Compound, Space group, Method, Result
Sr11Mg2Si10, No. 12, r²SCAN, Sr 4d contribution to N(EF) in states per eV per Sr atom 0.17; Si 3p contribution to N(EF) in states per eV per Si atom 0.10
HfRh6As4, No. 187, r²SCAN, Hf 5d contribution to N(EF) in states per eV per Hf atom 0.51; Rh 4d contribution to N(EF) in states per eV per Rh atom 0.59; As 4s contribution to N(EF) in states per eV per As atom 0.032; As 4p contribution to N(EF) in states per eV per As atom 0.23
Y3IrCu2Al3, No. 189, r²SCAN, Y 4d contribution to N(EF) in states per eV per Y atom 1.19; Ir 5d contribution to N(EF) in states per eV per Ir atom 0.63; Cu 3d contribution to N(EF) in states per eV per Cu atom 0.12; Al 3p contribution to N(EF) in states per eV per Al atom 0.84
Ca6AgIn3, No. 11, r²SCAN, Ca 3d contribution to N(EF) in states per eV per Ca atom 0.32; Ag 4d contribution to N(EF) in states per eV per Ag atom 0.030; In 5s contribution to N(EF) in states per eV per In atom 0.021; In 5p contribution to N(EF) in states per eV per In atom 0.22